DFT results

When CuInSiS4 (I-4) is calculated with r2SCAN+rVV10, the net magnetic moment μ is 0.0 Bohr magnetons per atom.
When Y5C (P-3m1) is calculated with r2SCAN (remark: the magnetic order is undecided), the net magnetic moment μ is 0.4 Bohr magnetons per atom.
When Ag₂ScIrO₄ (No. 162) is calculated with HSE06, the net magnetic moment μ is 0.0 Bohr magnetons per atom.
We ran r2SCAN+rVV10 on FrCuPuTe₃ (No. 63) and found that its net magnetic moment μ is 0.0 Bohr magnetons per atom.
We ran r2SCAN on In₅AlO₄ (No. 129) and found that its net magnetic moment μ is 0.0 Bohr magnetons per atom.
We ran r2SCAN on the (110) surface of Rh5NiAl4 (P4/mmm) (6.3 Å film) and found that its net magnetic moment μ is 0.2 Bohr magnetons per atom.
When CsCu3TiSe4 (P21/m) is calculated with r2SCAN, the net magnetic moment μ is 0.0 Bohr magnetons per atom.
We ran PBEsol on a (11-20) film of Co3Cu (about 7 Å thick ({110} on the underlying cubic axes), with Ag for the outermost Cu) and found that its net magnetic moment μ is 1.2 Bohr magnetons per atom.
When Mn₆FeGaO₂ (No. 225) is calculated with HSE06, the net magnetic moment μ is 2.6 Bohr magnetons per atom.